First-principles data

| formula | symmetry | system | theory | remark | cell volume per atom [A^3/atom] |
|---|---|---|---|---|---|
| Sc2InAlN4 | P3m1 | at 4 gigapascals | PET-OMAD-S (machine-learned potential) | doubtful: the cell's symmetry or starting geometry may have kept it from a lower structure | 13.1 |